Q: What does r²SCAN give for Fe5 Mo1 Ta6 in Cmmm, orthorhombic?
A: The unit cell volume (Z = 2) is 353.5 Å³ and the volume per atom is 14.73 Å³.

Task: estimate the r²SCAN result for NaPbSb in P63mc.
Answer: unit cell volume 195.4 Å³ and number of formula units Z 2

Q: What does r2SCAN+U give for O5 Ti3 in Cmc2$_{1}$, orthorhombic?
A: The unit cell volume (Z = 4) is 378.6 Å³.

Task: estimate the r²SCAN result for Sc6LiCd2Ga3 in Immm.
Answer: unit cell volume (24 atoms) 476.2 Å³

Q: What does HSE give for Ga1 Ge1 Se1 in R-3m, rhombohedral?
A: The unit cell volume (hexagonal axes) is 468.2 Å³ and the number of atoms in the cell is 18.

Q: What does r²SCAN give for Cu3 P1 S2 Se2 in P-42$_{1}$m, tetragonal?
A: The unit cell volume (16 atoms) is 300.2 Å³.

Task: estimate the GGA-PBE result for Al3 Bi1 O6 in Cm, monoclinic.
Answer: unit cell volume 239.9 Å³ and number of formula units Z 2

Q: What does rSCAN give for half-Heusler LiZnP?
A: The unit cell volume is 184.9 Å³ and the number of atoms in the cell is 12.